DFT results

* orthorhombic BaCa2ZnO4 (Cmmm): rigid-ion Morse (force field) volume of the conventional unit cell (16 atoms) 220.7 Å³, volume per atom 13.79 Å³
* trigonal MgZnS2 (P3m1): PBEsol+D3(BJ) volume of the conventional unit cell 81.16 Å³, number of formula units Z 1
* Cu2SnP2 (P-3m1): DFT-r2SCAN volume of the conventional unit cell 83.84 Å³, number of formula units Z 1
* 2H-CuScO2 (P63/mmc): DFT-HSE06 volume of the conventional unit cell (Z = 2) 102.2 Å³
* tetragonal SrYGa (I4/mmm): PET-OMAD-S (machine-learned potential) volume of the conventional unit cell 372.6 Å³, number of formula units Z 4
* orthorhombic Pt3In2Sb (Cmcm): DFT-r2SCAN volume of the conventional unit cell 488.4 Å³, number of atoms in the cell 24
* orthorhombic Hf2TaAl (Cmcm): DFT-r2SCAN volume of the conventional unit cell 307.8 Å³, number of atoms in the cell 16, volume per atom 19.24 Å³
* hexagonal Sr3MnN3H (P63/m): DFT-r2SCAN volume of the conventional unit cell (Z = 2) 262.1 Å³